Computed values

Compound	Symmetry	Method	Result
SiGe	Ama2	PET-MAD-S 1.6 (machine-learned potential)	unit-cell volume 342.3 Å³; number of formula units Z 8
SnSi2	Fm-3m	DFT (PBEsol)	unit-cell volume 271.0 Å³; number of atoms in the cell 12; volume per atom 22.59 Å³
SrTaNO₂	P4mm	r²SCAN+D3(BJ)-ATM	unit-cell volume 66.83 Å³; number of atoms in the cell 5
MgRh4Al3	P4/mmm	DFT (PBEsol)	unit-cell volume (Z = 1) 107.7 Å³; volume per atom 13.46 Å³
SnTe₃	P4/nmm	r2SCAN meta-GGA	unit-cell volume (8 atoms) 257.8 Å³
AuIrO4	R-3m	r²SCAN+rVV10	unit-cell volume (hexagonal axes) 695.0 Å³; number of atoms in the cell 54; volume per atom 12.87 Å³
Y4S5Te	C2/m	PET-OMAD-S (machine-learned potential)	unit-cell volume (20 atoms) 528.9 Å³
IrCu₂Zn	I4/mmm	DFT (PBEsol)	unit-cell volume 100.5 Å³; number of atoms in the cell 8
ZnGaN₂	R3̄m	r2SCAN meta-GGA	unit-cell volume (hexagonal axes) 1118 Å³; number of atoms in the cell 96
Ba12Rh2Ag5	C2/m	r2SCAN meta-GGA	unit-cell volume (38 atoms) 1686 Å³
WNbGeSi₃	P4/mmm	r2SCAN meta-GGA	unit-cell volume (Z = 2) 172.5 Å³; volume per atom 14.38 Å³
Ba5Cu42P10	P4/mmm	r2SCAN meta-GGA	unit-cell volume (Z = 1) 850.4 Å³; volume per atom 14.92 Å³
SrZrO3	Pnma	RPBE	unit-cell volume 289.8 Å³; number of atoms in the cell 20; volume per atom 14.49 Å³
Mn2IF3	Pc	r²SCAN+U	unit-cell volume (12 atoms) 240.8 Å³
Sc₄Sb₂BiP	P3̄m1	HSE06 hybrid DFT	unit-cell volume (Z = 1) 192.1 Å³; volume per atom 24.02 Å³
WAsBi	Pmn2₁	PW91	unit-cell volume 138.0 Å³; number of formula units Z 2
SrPd₃As	P4/nmm	r2SCAN meta-GGA	unit-cell volume 195.8 Å³; number of atoms in the cell 10; volume per atom 19.58 Å³
MgCu₂SiS₃Se	Cm	SevenNet-0 (machine-learned potential)	unit-cell volume 316.4 Å³; number of atoms in the cell 16; volume per atom 19.77 Å³
Li₂PbO₂	P1̄	r2SCAN meta-GGA	unit-cell volume (Z = 4) 271.8 Å³
CsCl-type CdO	-	HSE06 hybrid DFT	unit-cell volume 24.29 Å³; number of formula units Z 1; volume per atom 12.15 Å³
FeMn2TiO6	R3	r2SCAN meta-GGA	unit-cell volume (hexagonal axes) 307.9 Å³; number of atoms in the cell 30; volume per atom 10.26 Å³
FeOCl	Pmmn	r²SCAN+rVV10	unit-cell volume 96.90 Å³; number of formula units Z 2
BS	Fmm2	HSE06+D3	unit-cell volume (Z = 8) 218.7 Å³
NdB₄	P4/mbm	HSEsol	unit-cell volume 210.8 Å³; number of formula units Z 4